Zn2AuAg3O8 [P-1, No. 2] was studied in MACE-MPA-0 (machine-learned potential), where its lowest optical-branch frequency at the BZ center (negative for an imaginary mode) equals 80.48 cm⁻¹.
Sr4GeSeI2 [P2/m] (on the lattice of Sr4GeTeI2) was studied in PET-OMat-S (machine-learned potential), where its lowest optical-branch frequency at the BZ center (negative for an imaginary mode) equals 30.04 cm⁻¹.
NiB4 [R-3m] (+2% biaxial strain in the (0001) plane) was studied in PBEsol, where its lowest optical-branch frequency at the BZ center (negative for an imaginary mode) equals 276.8 cm⁻¹.
Within GFN1-xTB (tight binding), Ga3AlNAs3 [Pm, No. 6] is found to have a lowest optical-branch frequency at the BZ center (negative for an imaginary mode) of 57.48 cm⁻¹.
SnCu3 [P6_3/mmc, No. 194] (+3% (11-20) biaxial strain, out-of-plane dimension fixed) was studied in r2SCAN, where its lowest optical-branch frequency at the BZ center (negative for an imaginary mode) equals 81.47 cm⁻¹.
Within HSE06, Al3PdCo2 [P4/mmm, No. 123] is found to have a lowest optical-branch frequency at the BZ center (negative for an imaginary mode) of 98.85 cm⁻¹.
ordered Zr0.5Ti0.5PtSi [P-4m2, No. 115] (biaxial ε_∥ = -4.5%, (001) plane) was studied in PET-OMAD-S (machine-learned potential), where its lowest optical-branch frequency at the BZ center (negative for an imaginary mode) equals 103.4 cm⁻¹.
Cs2GeP2 [Ibam] was studied in HSEsol+SOC, where its lowest optical-branch frequency at the BZ center (negative for an imaginary mode) equals 40.64 cm⁻¹.
IrNaSe2 [P-3m1, No. 164] was studied in PBEsol, where its lowest optical-branch frequency at the BZ center (negative for an imaginary mode) equals 117.3 cm⁻¹.
Within PET-MAD-S 1.6 (machine-learned potential), SnCdLi2Te3Se [Cm, No. 8] is found to have a lowest optical-branch frequency at the BZ center (negative for an imaginary mode) of 46.03 cm⁻¹.
Within PBEsol, SrTe (strontium telluride) [P6_3/mmc, No. 194] (at 6 GPa) is found to have a lowest optical-branch frequency at the BZ center (negative for an imaginary mode) of 97.98 cm⁻¹.
ordered Hg0.4Cd0.6S0.4Te0.6 [R3m, No. 160] was studied in PET-OMat-S (machine-learned potential), where its lowest optical-branch frequency at the BZ center (negative for an imaginary mode) equals 15.75 cm⁻¹.